DFT results

Q: What does r2SCAN give for Ir8As23N (Pm)?
A: The volume of the unit cell (Z = 1) is 603.5 Å³.

Q: What does r²SCAN+U give for Ba3Mn2O8 (R-3m)?
A: The volume of the unit cell (hexagonal axes, Z = 3) is 607.2 Å³ and the volume per atom is 15.57 Å³.

Q: What does r2SCAN give for Rh2PtCuAl4 (C222)?
A: The volume of the unit cell (Z = 2) is 218.4 Å³.

Q: What does r2SCAN give for ordered Ba0.25Sr0.75ZnIn (Pm)?
A: The volume of the unit cell is 328.3 Å³ and the number of atoms in the cell is 12.

Task: estimate the PET-OMat-S (machine-learned potential) result for AlGaAs2 (P4/mmm).
Answer: volume of the unit cell 76.32 Å³ and number of formula units Z 1

Q: What does r²SCAN+rVV10 give for Fe5Ge2 (C2/m)?
A: The volume of the unit cell is 172.9 Å³ and the number of atoms in the cell is 14.

Q: What does PBEsol give for GdOF (R-3m)?
A: The volume of the unit cell (hexagonal axes, Z = 6) is 244.2 Å³.

Q: What does r2SCAN give for Sc2Au (Pnma)?
A: The volume of the unit cell is 255.1 Å³ and the number of formula units Z is 4.

Task: estimate the r2SCAN result for Sr2In3N2 (Pmmn).
Answer: volume of the unit cell (70 atoms) 1665 Å³ and volume per atom 23.79 Å³

Q: What does PBEsol give for MnP-type cobalt monoarsenide?
A: The volume of the unit cell is 102.7 Å³ and the number of formula units Z is 4.

Q: What does r2SCAN give for IrPd2NiGe2 (P21/m)?
A: The volume of the unit cell (Z = 2) is 174.8 Å³ and the volume per atom is 14.57 Å³.

Task: estimate the PET-OMat-S+D3(BJ) (machine-learned potential) result for Cd3S2Se (C2).
Answer: volume of the unit cell (Z = 2) 272.2 Å³

Task: estimate the PET-OMat-S (machine-learned potential) result for rubidium hexabromotitanate(IV) (I4/m).
Answer: volume of the unit cell (18 atoms) 630.7 Å³

Q: What does r2SCAN give for ScAlSi2O7 (C2)?
A: The volume of the unit cell is 229.8 Å³ and the number of atoms in the cell is 22.

Q: What does r2SCAN give for TaTiV3W (R3m)?
A: The volume of the unit cell (hexagonal axes, Z = 3) is 276.2 Å³.

Q: What does BEEF-vdW give for TaMnNi5Rh (Pmmm)?
A: The volume of the unit cell (Z = 1) is 100.2 Å³ and the volume per atom is 12.53 Å³.